Computed values

crystal	space group	case	theory	remark	result
amorphous Sb29Te71	-	-	r2SCAN+rVV10	a learned potential made the glass	vibrational entropy at 300 K 6.17 k_B per atom; vibrational zero-point energy 16.3 meV atom⁻¹
Pt2CoAl3	P4/mmm	-	PBEsol+DMFT	-	Sommerfeld coefficient 9.270 mJ/(mol K²)
ScMg2Au	Cmcm	-	DFT (r2SCAN)	-	ΔE_hull 40 meV atom⁻¹; cohesive energy 3.18 eV/atom; density of states at the Fermi level 0.63 per eV per atom; γ_band 5.92 mJ/(mol K²); crystal density 5.77 g cm⁻³; spin-orbit-corrected formation energy per atom -0.484 eV/atom
ScTiCo2 (110)	P4/mmm	6.3 Å thick film	PBEsol+DMFT	-	Sommerfeld coefficient 9.672 mJ/(mol K²)
La2YIn	P4/mmm	-	DFT (r2SCAN)	-	ΔE_hull 26 meV atom⁻¹; cohesive energy 3.95 eV/atom; density of states at the Fermi level 0.98 per eV per atom; γ_band 9.28 mJ/(mol K²); crystal density 6.39 g cm⁻³
Ba2YScS5	Cmc21	-	r2SCAN+rVV10	-	heat capacity at 50 K and constant volume 61.2 J/(mol K); heat capacity at 100 K and constant volume 134.1 J/(mol K); heat capacity at 200 K and constant volume 191.7 J/(mol K); heat capacity at 298 K and constant volume 207.9 J/(mol K); heat capacity at 600 K and constant volume 220.5 J/(mol K); heat capacity at 1000 K and constant volume 223.2 J/(mol K)
LiBaPO4 (lithium barium phosphate)	P31c	-	DFT (r2SCAN)	-	heat capacity at 50 K and constant volume 28.7 J/(mol K); heat capacity at 100 K and constant volume 58.1 J/(mol K); heat capacity at 200 K and constant volume 95.9 J/(mol K); heat capacity at 298 K and constant volume 119.7 J/(mol K); heat capacity at 600 K and constant volume 154.0 J/(mol K); heat capacity at 1000 K and constant volume 165.9 J/(mol K)
SrPdCu4	F-43m	-	DFT (r2SCAN)	-	ΔE_hull 120 meV atom⁻¹; cohesive energy 3.66 eV/atom; density of states at the Fermi level 0.23 per eV per atom; γ_band 3.30 mJ/(mol K²); crystal density 8.07 g cm⁻³
RhSb3S8	R-3m	-	r2SCAN+rVV10	-	ΔE_hull 70 meV atom⁻¹; cohesive energy 3.53 eV/atom; density of states at the Fermi level 0.46 per eV per atom; γ_band 13.0 mJ/(mol K²); crystal density 4.57 g cm⁻³; spin-orbit-corrected formation energy per atom -0.286 eV/atom
Ag2SnCl6	R-3	-	r2SCAN+rVV10	-	S_vib at 50 K 67.5 J/(mol K); S_vib at 100 K 151.2 J/(mol K); S_vib at 200 K 274.5 J/(mol K); S_vib at 298 K 356.4 J/(mol K); S_vib at 600 K 509.4 J/(mol K); S_vib at 1000 K 622.8 J/(mol K)
CoCrI6	C2/c	-	r2SCAN+U+rVV10	-	ΔE_hull 72 meV atom⁻¹; density of states at the Fermi level 0.86 per eV per atom; γ_band 16.32 mJ/(mol K²); crystal density 5.41 g cm⁻³; spin-orbit-corrected formation energy per atom -0.321 eV/atom
Fe(H2PO2)3 (iron(III) hypophosphite)	R-3	-	r2SCAN+rVV10	-	S_vib at 50 K 18 J/(mol K); S_vib at 100 K 59 J/(mol K); S_vib at 200 K 144 J/(mol K); S_vib at 298 K 216 J/(mol K); S_vib at 600 K 389 J/(mol K); S_vib at 1000 K 550 J/(mol K)
CaNi2O3(O2)	Pmmn	-	r2SCAN+U	-	heat capacity at 50 K and constant volume 18.4 J/(mol K); heat capacity at 100 K and constant volume 56.0 J/(mol K); heat capacity at 200 K and constant volume 116.8 J/(mol K); heat capacity at 298 K and constant volume 150.4 J/(mol K); heat capacity at 600 K and constant volume 184.0 J/(mol K); heat capacity at 1000 K and constant volume 193.6 J/(mol K)
Mg4Zn2In5	P2/m	-	DFT (r2SCAN)	-	ΔE_hull 33 meV atom⁻¹; cohesive energy 2.07 eV/atom; density of states at the Fermi level 0.35 per eV per atom; γ_band 9.2 mJ/(mol K²); crystal density 5.61 g cm⁻³
W7Mo5	Cmmm	-	DFT (r2SCAN)	-	ΔE_hull 7 meV atom⁻¹; cohesive energy 6.99 eV/atom; density of states at the Fermi level 0.46 per eV per atom; γ_band 13.0 mJ/(mol K²); crystal density 15.47 g cm⁻³; spin-orbit-corrected formation energy per atom 0.007 eV/atom
Mo2Pt4Ni3	C2/m	-	PBEsol+DMFT	-	Sommerfeld coefficient 16.650 mJ/(mol K²)
YRuAl4	Pmma	-	DFT (r2SCAN)	-	ΔE_hull 56 meV atom⁻¹; cohesive energy 4.75 eV/atom; density of states at the Fermi level 0.31 per eV per atom; γ_band 4.32 mJ/(mol K²); crystal density 4.57 g cm⁻³
HfCoGe	P4/nmm	-	PBEsol+DMFT	-	Sommerfeld coefficient 8.190 mJ/(mol K²)
La8Rh3Pt2	C2/m	-	DFT (r2SCAN)	-	ΔE_hull 60 meV atom⁻¹; cohesive energy 5.31 eV/atom; density of states at the Fermi level 0.78 per eV per atom; γ_band 23.8 mJ/(mol K²); crystal density 7.26 g cm⁻³; spin-orbit-corrected formation energy per atom -0.746 eV/atom
Hf3Pd2Al3	P-62m	under uniaxial strain of -2% in the [1-100] direction	PBEsol+DMFT	-	Sommerfeld coefficient 11.096 mJ/(mol K²)
LaHfNbIr2	I-4m2	-	DFT (r2SCAN)	-	ΔE_hull 17 meV atom⁻¹; cohesive energy 6.98 eV/atom; density of states at the Fermi level 0.53 per eV per atom; γ_band 6.30 mJ/(mol K²); crystal density 12.12 g cm⁻³; spin-orbit-corrected formation energy per atom -0.787 eV/atom
LaPt3Al2	P6/mmm	-	r2SCAN, harmonic, at constant volume	-	isochoric heat capacity at 298 K from r2SCAN harmonic lattice dynamics 139.2 J/(mol K)
Sr3CaS4	P4/mmm	-	r2SCAN+rVV10	-	S_vib at 50 K 20.8 J/(mol K); S_vib at 100 K 80.8 J/(mol K); S_vib at 200 K 186.4 J/(mol K); S_vib at 298 K 258.4 J/(mol K); S_vib at 600 K 393.6 J/(mol K); S_vib at 1000 K 494.4 J/(mol K)
PdAuF6	P2_1/c	-	r2SCAN+rVV10	-	heat capacity at 50 K and constant volume 42.4 J/(mol K); heat capacity at 100 K and constant volume 87.2 J/(mol K); heat capacity at 200 K and constant volume 141.6 J/(mol K); heat capacity at 298 K and constant volume 166.4 J/(mol K); heat capacity at 600 K and constant volume 189.6 J/(mol K); heat capacity at 1000 K and constant volume 196.0 J/(mol K)